DFT results

r2SCAN meta-GGA gives Ce<sub>2</sub>NiPdGe<sub>4</sub> (Amm2) a Pd quadrupolar coupling constant C<sub>Q</sub> (absolute value) of 34.3 MHz and a maximum palladium nuclear quadrupole resonance (NQR) frequency of 10.2 MHz.